Q: What does r²SCAN give for intermetallic NbCo2Zn in P4/mmm?
A: The shear modulus μ is 78.0 GPa, the elastic modulus is 203 GPa, the Poisson's ratio ν is 0.30, the volumetric mass density is 8.70 g/cm3, the bulk modulus is 167 GPa and the universal anisotropy index (5G_V/GR + KV/KR − 6) is 0.61.

Q: What does r²SCAN give for intermetallic La3NiPt2Sn3 in P-62m?
A: The shear modulus μ is 44.0 GPa, the elastic modulus is 114 GPa, the Poisson's ratio ν is 0.30, the volumetric mass density is 9.64 g/cm3, the bulk modulus is 93.9 GPa and the universal anisotropy index (5G_V/GR + KV/KR − 6) is 0.10.

Task: estimate the optB88-vdW+SOC result for MnCo2Al in Fm-3m.
Answer: mean density of states in a window of roughly ±0.2 eV centred on EF 0.506 states/eV per atom, maximum site-projected spin moment 2.582 μ_B and largest orbital moment magnitude on any atom 0.016 μ_B

Task: estimate the r²SCAN result for MgCu4Ag in F-43m.
Answer: B0 119 GPa

Task: estimate the r²SCAN result for intermetallic ScTiCoRu in P4mm.
Answer: 400–700 nm absorption cross section per volume of a sphere in water in the small-particle limit 8.7 μm²/μm³ and 700–1350 nm absorption cross section per volume of a sphere in water in the small-particle limit 4.2 μm²/μm³

In the lab, undoped MgO (magnesia, Fm-3m) shows a band gap of 7.8 eV.
Task: estimate the DD-RSH-CAM result for N substituting for O (site 1 of 3) in MgO in Ibam (1 in 24) (remark: doubtful).
Answer: theoretical widest band gap in the vicinity of the Fermi level 5.330 eV

Q: What does r2SCAN+rVV10 give for Pm-3n Mo3Ga(110) on Pbam PbZrO3(100)?
A: The shortest nearest-neighbour distance across the interface is 1.95 Å and the interfacial dipole shift is 0.97 eV.

Q: What does r²SCAN give for intermetallic Sc2Co3Ga4 in Fmmm?
A: The B0 is 115 GPa.

Task: estimate the PBEsol result for a substitutional Sc impurity at the vanadium site in calcium vanadium oxide (CaV2O5) in Pmmn (1 in 8).
Answer: substitution energy -2.4 eV

Task: estimate the r²SCAN result for intermetallic Sc2Ga3 in Immm.
Answer: distance from Ga to its farthest first-shell neighbor 2.534 Å

Task: estimate the r2SCAN+rVV10 result for P-62m Pt2Ge(10-10) on P4/mmm MnPd(110).
Answer: work of separation 3.34 J/m², shortest nearest-neighbour distance across the interface 2.57 Å and work function of Pt2Ge minus that of MnPd 0.84 eV

Task: estimate the r²SCAN result for CoPt3 in Pmm2.
Answer: first-neighbor distance r(Co–Pt) 2.70 Å and minimum Pt–Pt interatomic distance 2.71 Å

Task: estimate the r2SCAN+U result for InW2O2F6 in Cm.
Answer: energy above the convex hull 103 meV atom⁻¹ and volumetric mass density 6.27 g/cm3

Q: What does r2SCAN+rVV10 shifted to the HSE06 gap give for AgICl2 in C2/m?
A: The refractive index in the long-wavelength limit is 2.31, the high-frequency relative permittivity is 5.33, the refractive index at 589 nm is 2.56, the long-wavelength birefringence is 1.021, the Δn(589 nm) is 1.417 and the lowest photon energy with direct absorption coefficient α_dir ≥ 1 μm⁻¹ is 2.17 eV.

In the lab, KAlO2 (cubic, Fd-3m) shows a refractive index of 1.603 (single crystal, at 589 nm).
Q: What does PBEsol give for potassium metaaluminate in P63/mmc?
A: The lowest zone-center optical phonon frequency (negative if imaginary) is 94.76 1/cm, the ⟨ε∞⟩ is 3.280, the orientationally averaged refractive index in the long-wavelength limit is 1.811 and the linear birefringence (e-ray index minus o-ray index) is 0.022.

Task: estimate the r²SCAN result for Sc2SbSe in Pmma.
Answer: elastic modulus c44 38.2 GPa, elastic modulus c55 66.1 GPa and elastic modulus c66 65.4 GPa

Q: What does r2SCAN+rVV10 give for rhenium(VI) chloride in P-31m (+2% biaxial strain in the (0001) plane, other dimensions held)?
A: The average nearest-neighbor distance is 2.286 Å, the minimum distance from Re to its nearest neighbors is 2.286 Å and the distance from Re to its farthest first-shell neighbor is 2.286 Å.

Q: What does r²SCAN give for strontium europium aluminum oxide (SrEuAl3O7) in Cmm2?
A: The hole effective mass along the c axis is 12 m_0 and the hole effective mass along the a axis is 16 m_0.

Q: What does r2SCAN+rVV10 give for rock-salt tantalum(IV) carbide in Fm-3m?
A: The DFT (r2SCAN+rVV10) work of adhesion to the nickel (111) surface is 3.39 J/m².

Task: estimate the r²SCAN result for EuAlF5 in Immm.
Answer: principal EFG component Vzz at the Eu site 10.7 ×10²¹ V/m², η of the EFG at Eu 0.77, absolute value of the nuclear quadrupole coupling constant of europium 234 MHz, Eu NQR frequency ν_NQR (highest line) 64.5 MHz, principal EFG component Vzz at the Al site -2.38 ×10²¹ V/m² and η of the EFG at Al 0.92

Q: What does HSE06 + spin-orbit coupling give for holes in CaHfGe2O7 in C2?
A: The S (300 K, doping 1e+18 cm⁻³) is 665 μV/K, the S (300 K, doping 1e+19 cm⁻³) is 467 μV/K, the S (300 K, doping 1e+20 cm⁻³) is 276 μV/K and the S (300 K, doping 1e+21 cm⁻³) is 123 μV/K.

Task: estimate the r²SCAN result for Er2Be2GeO7 in P-421m.
Answer: elastic modulus c11 300 GPa, elastic modulus c12 133 GPa, elastic modulus c13 93.0 GPa, elastic modulus c33 305 GPa, elastic modulus c44 77.7 GPa and elastic modulus c66 108 GPa

Q: What does r2SCAN, with independent particles give for In3Se4 in Fd-3m?
A: The extinction coefficient k of the film at 365 nm is 1.21 and the film n at 365 nm is 3.23.

Q: What does r²SCAN give for YWMnSi2 in I-4m2?
A: The absolute value of the nuclear quadrupole coupling constant of manganese is 37.0 MHz, the Mn NQR frequency ν_NQR (highest line) is 11.1 MHz, the principal EFG component Vzz at the Si site is -2.10 ×10²¹ V/m² and the η of the EFG at Si is 0.14.